Ca$_{3}$P$_{4}$ (Fdd2, orthorhombic) / r2SCAN with spin–orbit coupling (remark: The undoped crystal's own electrons and holes change the coefficient by 10 μV/K or more up to 10¹⁹ per cm³ at 900 K, and the second set's often at heavier doping and lower temperature too. Those values hang on the gap, and on giving electrons and holes the same relaxation time. r2SCAN usually makes a gap too narrow. HSE06 gives these bands a gap of 1.47 eV) / undoped electrical conductivity over relaxation time along the a axis at 600 K 0.00024 ×10¹⁸ per Ω m s / undoped electrical conductivity over relaxation time along the a axis at 900 K 0.013 ×10¹⁸ per Ω m s / intrinsic σ/τ along b at 600 K 0.00051 ×10¹⁸ per Ω m s / intrinsic σ/τ along b at 900 K 0.028 ×10¹⁸ per Ω m s / relaxation-time-normalized electrical conductivity of the undoped crystal parallel to the c axis at 600 K 0.00059 ×10¹⁸ per Ω m s / relaxation-time-normalized electrical conductivity of the undoped crystal parallel to the c axis at 900 K 0.032 ×10¹⁸ per Ω m s
Ni2In-type calcium dihydride / r2SCAN with spin–orbit coupling / undoped electrical conductivity over relaxation time along the a axis at 600 K 0.00021 ×10¹⁸ per Ω m s / undoped electrical conductivity over relaxation time along the a axis at 900 K 0.014 ×10¹⁸ per Ω m s / relaxation-time-normalized electrical conductivity of the undoped crystal parallel to the c axis at 600 K 7.6e-05 ×10¹⁸ per Ω m s / relaxation-time-normalized electrical conductivity of the undoped crystal parallel to the c axis at 900 K 0.0050 ×10¹⁸ per Ω m s
zirconium nitride iodide (R$\bar{3}$m, rhombohedral) / r2SCAN with spin–orbit coupling (remark: The undoped crystal's own electrons and holes change the coefficient by 10 μV/K or more up to 10¹⁸ per cm³ at 600 K and up to 10¹⁹ at 900 K, and the second set's often at heavier doping and lower temperature too. Those values hang on the gap, and on giving electrons and holes the same relaxation time. r2SCAN usually makes a gap too narrow. HSE06 gives these bands a gap of 1.07 eV) / undoped electrical conductivity over relaxation time along the a axis at room temperature 3.2e-05 ×10¹⁸ per Ω m s / undoped electrical conductivity over relaxation time along the a axis at 600 K 0.030 ×10¹⁸ per Ω m s / undoped electrical conductivity over relaxation time along the a axis at 900 K 0.35 ×10¹⁸ per Ω m s / relaxation-time-normalized electrical conductivity of the undoped crystal parallel to the c axis at room temperature 3.5e-06 ×10¹⁸ per Ω m s / relaxation-time-normalized electrical conductivity of the undoped crystal parallel to the c axis at 600 K 0.0024 ×10¹⁸ per Ω m s / relaxation-time-normalized electrical conductivity of the undoped crystal parallel to the c axis at 900 K 0.023 ×10¹⁸ per Ω m s
Sb2S3 (R-3m) / HSE06 with spin–orbit coupling / undoped electrical conductivity over relaxation time along the a axis at 600 K 0.0066 ×10¹⁸ per Ω m s / undoped electrical conductivity over relaxation time along the a axis at 900 K 0.14 ×10¹⁸ per Ω m s / relaxation-time-normalized electrical conductivity of the undoped crystal parallel to the c axis at 600 K 0.0021 ×10¹⁸ per Ω m s / relaxation-time-normalized electrical conductivity of the undoped crystal parallel to the c axis at 900 K 0.040 ×10¹⁸ per Ω m s
copper indium disulfide (R3m, rhombohedral) / r2SCAN with spin–orbit coupling (remark: The undoped crystal's own electrons and holes change the coefficient by 10 μV/K or more up to 10²⁰ per cm³ at 300 K, up to 10²⁰ at 600 K and up to 10²¹ at 900 K, and the second set's often at heavier doping and lower temperature too. Those values, of which some even have their sign reversed, hang on the overlap, and on giving electrons and holes the same relaxation time. r2SCAN can close a real gap. HSE06 gives these bands a gap of 0.02 eV) / undoped electrical conductivity over relaxation time along the a axis at room temperature 7.4 ×10¹⁸ per Ω m s / undoped electrical conductivity over relaxation time along the a axis at 600 K 13 ×10¹⁸ per Ω m s / undoped electrical conductivity over relaxation time along the a axis at 900 K 19 ×10¹⁸ per Ω m s / relaxation-time-normalized electrical conductivity of the undoped crystal parallel to the c axis at room temperature 3.7 ×10¹⁸ per Ω m s / relaxation-time-normalized electrical conductivity of the undoped crystal parallel to the c axis at 600 K 7.4 ×10¹⁸ per Ω m s / relaxation-time-normalized electrical conductivity of the undoped crystal parallel to the c axis at 900 K 11 ×10¹⁸ per Ω m s
AgErGe (P$\bar{6}$2m, hexagonal) / r2SCAN with spin–orbit coupling (remark: The undoped crystal's own electrons and holes change the coefficient by 10 μV/K or more up to 10²⁰ per cm³ at 300 K, up to 10²¹ at 600 K and up to 10²¹ at 900 K, and the second set's often at heavier doping and lower temperature too. Those values, of which some even have their sign reversed, hang on the overlap, and on giving electrons and holes the same relaxation time. r2SCAN can close a real gap. In the DFT code and without spin-orbit coupling, HSE06 gives these bands no gap) / undoped electrical conductivity over relaxation time at room temperature 37 ×10¹⁸ per Ω m s / undoped electrical conductivity over relaxation time at 600 K 40 ×10¹⁸ per Ω m s / undoped electrical conductivity over relaxation time at 900 K 45 ×10¹⁸ per Ω m s
KAg2SbS4 (I-42m) / HSE06 with spin–orbit coupling / undoped electrical conductivity over relaxation time at 600 K 1e-05 ×10¹⁸ per Ω m s / undoped electrical conductivity over relaxation time at 900 K 0.0012 ×10¹⁸ per Ω m s
MoCu$_{2}$O$_{4}$ (Fd$\bar{3}$m, cubic) / HSE06 with spin–orbit coupling / undoped electrical conductivity over relaxation time at 900 K 0.00010 ×10¹⁸ per Ω m s
InSnSbSe (R3m) / r2SCAN with spin–orbit coupling (remark: The undoped crystal's own electrons and holes change the coefficient by 10 μV/K or more up to 10²⁰ per cm³ at 300 K, up to 10²⁰ at 600 K and up to 10²¹ at 900 K, and the second set's often at heavier doping and lower temperature too. Those values hang on the overlap, and on giving electrons and holes the same relaxation time. r2SCAN can close a real gap. HSE06 gives these bands no gap) / undoped electrical conductivity over relaxation time at room temperature 19 ×10¹⁸ per Ω m s / undoped electrical conductivity over relaxation time at 600 K 21 ×10¹⁸ per Ω m s / undoped electrical conductivity over relaxation time at 900 K 23 ×10¹⁸ per Ω m s
monoclinic BiSrO$_{3}$ / r2SCAN with spin–orbit coupling (remark: The undoped crystal's own electrons and holes change the coefficient by 10 μV/K or more up to 10¹⁸ per cm³ at 600 K and up to 10¹⁹ at 900 K, and the second set's often at heavier doping and lower temperature too. Those values, of which some even have their sign reversed, hang on the gap, and on giving electrons and holes the same relaxation time. r2SCAN usually makes a gap too narrow. HSE06 gives these bands a gap of 1.06 eV) / undoped electrical conductivity over relaxation time along the best-conducting direction at 600 K 0.028 ×10¹⁸ per Ω m s / undoped electrical conductivity over relaxation time along the best-conducting direction at 900 K 0.35 ×10¹⁸ per Ω m s / σ/τ (no doping, second principal direction, T = 600 K) 0.025 ×10¹⁸ per Ω m s / σ/τ (no doping, second principal direction, T = 900 K) 0.32 ×10¹⁸ per Ω m s / undoped σ/τ along the least conducting axis at 600 K 0.015 ×10¹⁸ per Ω m s / undoped σ/τ along the least conducting axis at 900 K 0.21 ×10¹⁸ per Ω m s
Ba2Cu2ZrS5 (C2/m) / r2SCAN with spin–orbit coupling (remark: The undoped crystal's own electrons and holes change the coefficient by 10 μV/K or more up to 10¹⁹ per cm³ at 600 K and up to 10²⁰ at 900 K, and the second set's often at heavier doping and lower temperature too. Those values, of which some even have their sign reversed, hang on the gap, and on giving electrons and holes the same relaxation time. r2SCAN usually makes a gap too narrow. HSE06 gives these bands a gap of 0.95 eV) / undoped electrical conductivity over relaxation time along the best-conducting direction at room temperature 0.0051 ×10¹⁸ per Ω m s / undoped electrical conductivity over relaxation time along the best-conducting direction at 600 K 0.37 ×10¹⁸ per Ω m s / undoped electrical conductivity over relaxation time along the best-conducting direction at 900 K 2.1 ×10¹⁸ per Ω m s / σ/τ (no doping, second principal direction, T = 300 K) 0.0021 ×10¹⁸ per Ω m s / σ/τ (no doping, second principal direction, T = 600 K) 0.14 ×10¹⁸ per Ω m s / σ/τ (no doping, second principal direction, T = 900 K) 0.69 ×10¹⁸ per Ω m s
CdSrGe (Pnma, orthorhombic) / HSE06 with spin–orbit coupling / relaxation-time-normalized electrical conductivity of the undoped crystal parallel to the c axis at room temperature 23 ×10¹⁸ per Ω m s / relaxation-time-normalized electrical conductivity of the undoped crystal parallel to the c axis at 600 K 28 ×10¹⁸ per Ω m s / relaxation-time-normalized electrical conductivity of the undoped crystal parallel to the c axis at 900 K 36 ×10¹⁸ per Ω m s
indium sesquiselenide (Imm2, orthorhombic) / HSE06 with spin–orbit coupling / undoped electrical conductivity over relaxation time at 600 K 9.4e-05 ×10¹⁸ per Ω m s / undoped electrical conductivity over relaxation time at 900 K 0.0063 ×10¹⁸ per Ω m s
SnCuDy (P6$_{3}$/mmc, hexagonal) / r2SCAN with spin–orbit coupling (remark: The undoped crystal's own electrons and holes change the coefficient by 10 μV/K or more up to 10²¹ per cm³ at 300 K, up to 10²¹ at 600 K and up to 10²¹ at 900 K, and the second set's often at heavier doping and lower temperature too. Those values, of which some even have their sign reversed, hang on the overlap, and on giving electrons and holes the same relaxation time. r2SCAN can close a real gap. In the DFT code and without spin-orbit coupling, HSE06 gives these bands no gap) / undoped electrical conductivity over relaxation time along the a axis at room temperature 250 ×10¹⁸ per Ω m s / undoped electrical conductivity over relaxation time along the a axis at 600 K 250 ×10¹⁸ per Ω m s / undoped electrical conductivity over relaxation time along the a axis at 900 K 250 ×10¹⁸ per Ω m s / relaxation-time-normalized electrical conductivity of the undoped crystal parallel to the c axis at room temperature 98 ×10¹⁸ per Ω m s / relaxation-time-normalized electrical conductivity of the undoped crystal parallel to the c axis at 600 K 100 ×10¹⁸ per Ω m s / relaxation-time-normalized electrical conductivity of the undoped crystal parallel to the c axis at 900 K 110 ×10¹⁸ per Ω m s
CdInSbSe (R3m) / HSE06 with spin–orbit coupling / undoped electrical conductivity over relaxation time along the a axis at room temperature 0.020 ×10¹⁸ per Ω m s / undoped electrical conductivity over relaxation time along the a axis at 600 K 0.31 ×10¹⁸ per Ω m s / undoped electrical conductivity over relaxation time along the a axis at 900 K 0.94 ×10¹⁸ per Ω m s / relaxation-time-normalized electrical conductivity of the undoped crystal parallel to the c axis at room temperature 0.010 ×10¹⁸ per Ω m s / relaxation-time-normalized electrical conductivity of the undoped crystal parallel to the c axis at 600 K 0.18 ×10¹⁸ per Ω m s / relaxation-time-normalized electrical conductivity of the undoped crystal parallel to the c axis at 900 K 0.64 ×10¹⁸ per Ω m s
Pt$_{2}$RbS$_{3}$ (R$\bar{3}$m, rhombohedral) / r2SCAN with spin–orbit coupling (remark: The undoped crystal's own electrons and holes change the coefficient by 10 μV/K or more up to 10¹⁸ per cm³ at 900 K, and the second set's often at heavier doping and lower temperature too. Those values hang on the gap, and on giving electrons and holes the same relaxation time. r2SCAN usually makes a gap too narrow. HSE06 gives these bands a gap of 2.07 eV) / undoped electrical conductivity over relaxation time along the a axis at 900 K 0.0072 ×10¹⁸ per Ω m s / relaxation-time-normalized electrical conductivity of the undoped crystal parallel to the c axis at 900 K 0.0021 ×10¹⁸ per Ω m s
ZnAg$_{2}$SiTe$_{4}$ (I$\bar{4}$, tetragonal) / r2SCAN with spin–orbit coupling (remark: The undoped crystal's own electrons and holes change the coefficient by 10 μV/K or more up to 10¹⁸ per cm³ at 900 K, and the second set's often at heavier doping and lower temperature too. Those values hang on the gap, and on giving electrons and holes the same relaxation time. r2SCAN usually makes a gap too narrow. HSE06 gives these bands a gap of 1.38 eV) / undoped electrical conductivity over relaxation time along the a axis at 600 K 0.00027 ×10¹⁸ per Ω m s / undoped electrical conductivity over relaxation time along the a axis at 900 K 0.013 ×10¹⁸ per Ω m s / relaxation-time-normalized electrical conductivity of the undoped crystal parallel to the c axis at 600 K 0.00026 ×10¹⁸ per Ω m s / relaxation-time-normalized electrical conductivity of the undoped crystal parallel to the c axis at 900 K 0.011 ×10¹⁸ per Ω m s
FeAsP (P2$_{1}$/c, monoclinic) / r2SCAN with spin–orbit coupling (remark: The undoped crystal's own electrons and holes change the coefficient by 10 μV/K or more up to 10¹⁹ per cm³ at 600 K and up to 10²⁰ at 900 K, and the second set's often at heavier doping and lower temperature too. Those values, of which some even have their sign reversed, hang on the gap, and on giving electrons and holes the same relaxation time. r2SCAN usually makes a gap too narrow) / undoped electrical conductivity over relaxation time along the best-conducting direction at room temperature 0.00015 ×10¹⁸ per Ω m s / undoped electrical conductivity over relaxation time along the best-conducting direction at 600 K 0.090 ×10¹⁸ per Ω m s / undoped electrical conductivity over relaxation time along the best-conducting direction at 900 K 0.92 ×10¹⁸ per Ω m s / σ/τ (no doping, second principal direction, T = 300 K) 0.00010 ×10¹⁸ per Ω m s / σ/τ (no doping, second principal direction, T = 600 K) 0.072 ×10¹⁸ per Ω m s / σ/τ (no doping, second principal direction, T = 900 K) 0.80 ×10¹⁸ per Ω m s
SnMgP$_{2}$ (I$\bar{4}$2d, tetragonal) / r2SCAN with spin–orbit coupling / undoped electrical conductivity over relaxation time at 900 K 0.00011 ×10¹⁸ per Ω m s
CuPS3 (P42/mnm) / r2SCAN with spin–orbit coupling (remark: The undoped crystal's own electrons and holes change the coefficient by 10 μV/K or more up to 10¹⁸ per cm³ at 900 K, and the second set's often at heavier doping and lower temperature too. Those values hang on the gap, and on giving electrons and holes the same relaxation time. r2SCAN usually makes a gap too narrow) / undoped electrical conductivity over relaxation time at 900 K 0.0020 ×10¹⁸ per Ω m s
HfSc$_{2}$Ag$_{2}$S$_{6}$ (P$\bar{3}$1m, trigonal) / HSE06 with spin–orbit coupling / undoped electrical conductivity over relaxation time along the a axis at 900 K 0.00017 ×10¹⁸ per Ω m s / relaxation-time-normalized electrical conductivity of the undoped crystal parallel to the c axis at 900 K 0.00018 ×10¹⁸ per Ω m s
HgCdO2 (R-3m) / r2SCAN with spin–orbit coupling (remark: The undoped crystal's own electrons and holes change the coefficient by 10 μV/K or more up to 10¹⁹ per cm³ at 900 K, and the second set's often at heavier doping and lower temperature too. Those values hang on the gap, and on giving electrons and holes the same relaxation time. r2SCAN usually makes a gap too narrow. HSE06 gives these bands a gap of 1.96 eV) / undoped electrical conductivity over relaxation time at 600 K 0.0012 ×10¹⁸ per Ω m s / undoped electrical conductivity over relaxation time at 900 K 0.046 ×10¹⁸ per Ω m s
HgCuAgSiSe$_{4}$ (I$\bar{4}$, tetragonal) / HSE06 with spin–orbit coupling / undoped electrical conductivity over relaxation time along the a axis at 600 K 0.0018 ×10¹⁸ per Ω m s / undoped electrical conductivity over relaxation time along the a axis at 900 K 0.050 ×10¹⁸ per Ω m s / relaxation-time-normalized electrical conductivity of the undoped crystal parallel to the c axis at 600 K 0.0015 ×10¹⁸ per Ω m s / relaxation-time-normalized electrical conductivity of the undoped crystal parallel to the c axis at 900 K 0.040 ×10¹⁸ per Ω m s
HgCu$_{2}$SiSe$_{2}$S$_{2}$ (C2, monoclinic) / HSE06 with spin–orbit coupling / undoped electrical conductivity over relaxation time along the best-conducting direction at 600 K 4.1e-05 ×10¹⁸ per Ω m s / undoped electrical conductivity over relaxation time along the best-conducting direction at 900 K 0.0040 ×10¹⁸ per Ω m s / σ/τ (no doping, second principal direction, T = 600 K) 3.7e-05 ×10¹⁸ per Ω m s / σ/τ (no doping, second principal direction, T = 900 K) 0.0039 ×10¹⁸ per Ω m s / undoped σ/τ along the least conducting axis at 600 K 2.6e-05 ×10¹⁸ per Ω m s / undoped σ/τ along the least conducting axis at 900 K 0.0027 ×10¹⁸ per Ω m s